{"compound": "cubic Cu3CaO4", "space_group": "Pm-3n", "method": "HSE06 hybrid DFT", "calculated E_g [eV]": 2.40}
{"compound": "perovskite KNiF3", "space_group": "Pm-3m", "lab value": "ordered moment = 2.2 μB (cubic, for Ni, 4.2 K)", "method": "HSE06 hybrid DFT", "max. abs. magnetic moment per Ni atom (within atomic spheres) [μB]": 1.75}
{"compound": "PtO2(O2)", "space_group": "C2/m", "method": "r²SCAN+rVV10", "elastic stiffness constant C44 [GPa]": 6.7, "elastic stiffness constant C55 [GPa]": 7.6, "elastic stiffness constant C66 [GPa]": 76.5, "elastic stiffness constant C15 [GPa]": 3.8, "elastic stiffness constant C25 [GPa]": -4.1, "elastic stiffness constant C35 [GPa]": 2.0}
{"compound": "ScFe4Ga4Al4", "space_group": "I4/mmm", "method": "r2SCAN meta-GGA", "magnetization M [Bohr magnetons per atom]": 0.57}